Computed values

formula, space group, theory, remark, result
HgTi6N4, "Cmcm, #63", r2SCAN+rVV10, -, total spin moment 0.00 μB/formula unit
V3CN, "C2/m, #12", DFT (r2SCAN), -, magnetic moment 0.00 μB per formula unit
W2CoPt, "I4/mmm, #139", DFT (r2SCAN), -, total magnetic moment 0.00 μB per formula unit
Gd2CoTiO6, "Fm-3m, #225", hybrid DFT (HSE06), "doubtful: the run may have ended in a false, metastable or unconverged electronic or spin state; another spin order may be lower", net moment per formula unit 15.0 μB
NaLi2GdBi2, P-3m1, DFT (r2SCAN), -, total magnetic moment per formula unit 0.00 μB
Ir2B, "P6_3/mmc, #194", DFT-LDA, -, total spin moment per formula unit 0.00 μB
TaON, Pca21, DFT (r2SCAN), -, total spin moment 0.00 μB/formula unit
WMoO6, "P-1, #2", r2SCAN+U+rVV10, -, net magnetisation per formula unit 0.00 Bohr magnetons
FeCo3S8, "R-3, #148", LDA (VWN), -, net moment per formula unit 1.86 μB
Sc3GaN, "Pm-3m, #221", DFT (r2SCAN), -, net moment 0.00 μB/formula unit
Cu7Ag2, "I4/mmm, #139", DFT (r2SCAN), -, total magnetic moment 0.00 μB/formula unit
NaNd2FeO6, "Cm, #8", r2SCAN+U, 4f moments left out, total magnetic moment per formula unit 0.00 μB
Sr2ScAsO6, "I4/m, #87", DFT (PBEsol), -, magnetic moment 0.00 μB/formula unit
CaMn2P2, "P2_1/m, #11", PBEsol+SOC, doubtful; another spin order may be lower, net moment per formula unit 1.75 μB
FeAl6Ge2, P-62m, DFT (r2SCAN), the magnetic order is undecided, magnetic moment 0.00 μB per formula unit
Pa2TiN3, "Immm, #71", DFT (r2SCAN), -, net magnetic moment 0.00 μB/formula unit
In2AlO4, P21/m, DFT (r2SCAN), -, net magnetic moment 0.00 μB/formula unit
Ti2TcO6, Pnnm, hybrid DFT (HSE06), -, magnetic moment 0.00 μB/formula unit
Ti5Cu3Co2, "P3m1, #156", hybrid DFT (HSE06), another spin order may be lower, total spin moment 3.95 μB per formula unit
SrLaTaO5, "C2, #5", r2SCAN+rVV10, -, total magnetic moment 0.00 μB per formula unit
NaAlTe2, "P3_121, #152", HSEsol, -, net moment 0.00 μB/formula unit
CsPdF3, "R-3m, #166", hybrid DFT (HSE06), -, net magnetic moment 1.0 μB/formula unit
W4IrBC3, "P6_3mc, #186", DFT (r2SCAN), -, total spin moment 0.00 μB per formula unit
Cu3Au-type VPt3, -, LDA (VWN), -, magnetic moment per formula unit 1.24 μB
La3SiPI2, "P2_1/m, #11", r2SCAN+rVV10, -, total magnetic moment 0.00 μB per formula unit
Pa3GeSe2, "Immm, #71", r2SCAN+D4, -, net moment per formula unit 0.00 μB
Y6ZnSn2, P-62m, DFT (r2SCAN), -, total magnetic moment per formula unit 4.44 μB
WRuB6, Imm2, DFT (r2SCAN), -, magnetic moment 0.00 μB per formula unit
B2 ZrRu, -, r2SCAN+D4, -, total magnetic moment 0.00 μB per formula unit
TiCoNiGa, F-43m, DFT (r2SCAN), -, total spin moment 2.0 μB per formula unit
MnNi6Cu, "P4/mmm, #123", DFT (r2SCAN), another spin order may be lower, net magnetisation per formula unit 7.41 Bohr magnetons
ZrCuBi, "P4/nmm, #129", rev-vdW-DF2, -, total magnetic moment 0.00 μB/formula unit